DFT results

[hybrid DFT (HSE06)] Bi₈Te₉ (space group #166): computed band gap including spin-orbit coupling = 0.00 eV
[hybrid DFT (HSE06)] Cu1.917Ag1.083PSe4 (space group Pmn21), random alloy: computed band gap including spin-orbit coupling = 1.12 eV
[r2SCAN+rVV10] Ca₅Bi₂As₂ (space group #64): computed band gap including spin-orbit coupling = 0.00 eV
[hybrid DFT (HSE06)] HgCrMo₆Si₁₄N₂₈ (space group #174): computed band gap including spin-orbit coupling = 1.94 eV